DFT results

compound; symmetry; system; functional; remark; result; lab value
ZrHf4N5; I4/m, tetragonal; -; DFT-r2SCAN; -; volume 12 Å³ per atom; -
In(101) on KMgF3(110); -; -; r2SCAN+rVV10; -; spacing 2.54 Å; -
chalcopyrite CuGaTe2; I-42d; As substituting for Cu, 1 in 8; r2SCANh; -; "calculated widest gap near the Fermi level 1.200 eV; calculated gap between filled and empty levels 1.200 eV"; undoped CuGaTe2 (chalcopyrite, I-42d): band gap 1.23 eV
YLa6S8; Fm-3m, cubic; -; r2SCAN+rVV10; -; "states at the Fermi level per eV per atom of its element (La 5d) 0.63; states at the Fermi level per eV per atom of its element (La 4f) 0.15; states at the Fermi level per eV per atom of its element (Y 4d) 0.63; states at the Fermi level per eV per atom of its element (S 3p) 0.050"; -
PdTa; P4/nmm, tetragonal; neutral tantalum monovacancy, Ta-rich growth conditions; DFT-r2SCAN; -; "unrelaxed formation energy 3.02 eV; change of net moment 0.0 μB"; -
W2CSe2; R-3m, rhombohedral; -; r2SCAN+D3(BJ); -; "density 10.59 g/cm³; mean distance to the nearest neighbour 2.344 Å; lattice constant a 3.343 Å; lattice constant c 26.14 Å; mean distance from the W site to its 3 nearest neighbours 2.172 Å"; -
Os2Tl3NaO9; Cmcm, orthorhombic; -; DFT-r2SCAN; -; "energy above hull 18 meV/atom; cohesive energy 4.40 eV/atom; density 8.35 g/cm³; formation energy with spin-orbit coupling -1.083 eV/atom"; -
Al4NiTm; Cmcm, orthorhombic; -; DFT-r2SCAN; -; "nearest neighbours (Ni–Al) 2.30 Å; nearest neighbours (Al–Al) 2.59 Å; nearest neighbours (Tm–Al) 2.97 Å"; -
C14H16MnN2O6; P21/c, monoclinic; -; r2SCAN+rVV10; -; "electrons per atom (filled shells, C 2p) 2.4; band centre from the valence band top (filled shells, C 2p) -6.28 eV; electrons per atom (filled shells, O 2p) 4.8; band centre from the valence band top (filled shells, O 2p) -5.31 eV"; -
amorphous Ta54Si10Te36 oxide; -; -; r2SCAN+rVV10; a learned potential made the glass; "harmonic heat capacity (500 K) 0.391 J/(g K); harmonic heat capacity (600 K) 0.406 J/(g K)"; -
PrCeO2Te; I4mm, tetragonal; -; DFT-r2SCAN; -; site moments without the 4f moments of Pr (Ce) 0.91 μB; -
NiFe2U; P4/mmm, tetragonal; -; DFT-r2SCAN; -; "resistivity times mean free path along worst axis 12.6 ×10⁻¹⁶ Ω m²; spin polarisation of current -10 %"; -